First-principles data

We ran r2SCAN shifted to the HSE06 gap on YTb2SmN4 (space group P2/m) and found that its long-wavelength index of refraction is 3.20, its electronic dielectric constant is 10.3, its RI at 589 nm is 2.86, its birefringence in the long-wavelength limit is 0.011, its Δn at 589 nm is 0.002 and its photon energy at which the direct absorption coefficient reaches 1 μm⁻¹ is 1.00 eV.

When Li2AuGa (space group F-43m) is calculated with r2SCAN, the DOS at the Fermi level is 0.28 per eV per atom.

When CoPSe (space group Pbca) is calculated with r2SCAN, the E_above_hull is 0.0 meV/atom, the E_coh is 4.02 eV per atom and the density is 6.35 g/cm3. Measurements on it find a density of 6.39 g/cm³ (pararammelsbergite type, 298 K, X-ray density).

When IrScBa2O6 (space group Fm-3m) (600 K) is calculated with r2SCAN, the median free path of the heat carriers is 24 nm, the median heat-carrier speed is 3.0 km/s and the median lifetime of heat-carrying phonons is 7.3 ps.

We ran r2SCAN on Al5AuIrLa (space group Imm2) and found that its La 5d PDOS at EF (states/eV/La atom) is 0.43, its La 4f PDOS at EF (states/eV/La atom) is 0.11, its Ir 5d PDOS at EF (states/eV/Ir atom) is 0.31, its Au 5d PDOS at EF (states/eV/Au atom) is 0.066 and its Al 3p PDOS at EF (states/eV/Al atom) is 0.20.

We ran r2SCAN+rVV10 on C26H24CoN2O12 (space group P-1) and found that its bulk modulus B0 is 22 GPa.

We ran r2SCAN + SOC on holes in Zn5SeS4 (space group I-4m2) and found that its maximum power factor per unit relaxation time (PF/τ) for Seebeck magnitudes ≥ 100 μV/K at 300 K is 8.6 ×10¹⁰ W/(m K² s).

When B2 InRh (biaxially strained by -1% in the (001) plane) is calculated with HSE06, the calculated VBM–CBM gap is 0.00 eV.